First-principles data

| Compound | Space group | Functional | Result |
|---|---|---|---|
| Cs2Dy2US6 | #12 | r2SCAN+rVV10 | unit cell volume (22 atoms) 684.0 Å³ |
| FeCo2Pt5 | #65 | PET-OMat-S (machine-learned potential) | unit-cell volume (16 atoms) 226.9 Å³ |